DFT results

monoclinic RbBe2Br5 [C2]; r2SCAN+rVV10; energy above the ground-state hull 0.0 meV atom⁻¹; cohesive energy 3.39 eV atom⁻¹; density 3.78 g/cm3